First-principles data

* Fe-Co-Ni compound Fe<sub>2</sub>CoNi (P4/mmm): PBE cell volume V 46.06 Å³, number of formula units Z 1, volume per atom 11.52 Å³
* Rb2WClI2Br3 (Fmm2): mBEEF unit cell volume 1318 Å³, number of atoms in the cell 36, volume per atom 36.61 Å³
* aluminum titanium vanadium oxide (Al<sub>2</sub>TiV<sub>2</sub>O<sub>10</sub>) (P2<sub>1</sub>/m): r2SCAN+U unit-cell volume (60 atoms) 640.2 Å³
* cadmium hafnium oxide (CdHfO<sub>3</sub>) (R-3): r2SCAN cell volume V (hexagonal axes) 394.1 Å³, number of formula units Z 6, volume per atom 13.14 Å³
* Si<sub>3</sub>C<sub>2</sub>Sn (Cm): PET-MAD-S 1.6 (machine-learned potential) unit cell volume 188.1 Å³, number of formula units Z 2, volume per atom 15.67 Å³
* sodium nickel fluoride (NaNiF<sub>4</sub>) (Cmc2<sub>1</sub>): r2SCAN conventional cell volume 288.5 Å³, number of atoms in the cell 24
* CsK2At3 (P-3m1): PBEsol unit cell volume (6 atoms) 302.3 Å³, volume per atom 50.38 Å³
* cesium lithium cadmium selenide (CsLiCdSe<sub>2</sub>) (I-4m2): PBEsol volume of the unit cell 274.3 Å³, number of formula units Z 2, volume per atom 27.43 Å³
* barium iridium antimonide (Ba<sub>6</sub>IrSb<sub>2</sub>) (P2<sub>1</sub>/c): r2SCAN+rVV10 cell volume (Z = 2) 789.1 Å³, volume per atom 43.84 Å³
* indium hafnium oxide (In<sub>3</sub>HfO<sub>6</sub>) (R-3): r2SCAN unit cell volume (hexagonal axes, 60 atoms) 815.4 Å³, volume per atom 13.59 Å³
* zirconium nitride (Zr<sub>5</sub>N<sub>6</sub>) (R-3m): r2SCAN unit-cell volume (hexagonal axes) 442.2 Å³, number of atoms in the cell 33
* GeTa<sub>3</sub>Te<sub>6</sub> (Pnma): r2SCAN+rVV10 unit-cell volume 1062 Å³, number of formula units Z 4
* Zr2Nb4TaMoGe4 (#107): N12 conventional cell volume 412.5 Å³, number of atoms in the cell 24
* Sr2LaTaO6 (C2/m): r2SCAN cell volume V (20 atoms) 304.3 Å³
* indium telluride (In<sub>6</sub>Te<sub>7</sub>) (P2<sub>1</sub>/m): MACE-MPA-0 (machine-learned potential) unit cell volume (Z = 2) 848.1 Å³, volume per atom 32.62 Å³
* C<sub>2</sub>CdN<sub>2</sub> (P4<sub>2</sub>/mnm): MACE-MPA-0+D3(BJ) (machine-learned potential) volume of the unit cell (Z = 2) 189.9 Å³, volume per atom 18.99 Å³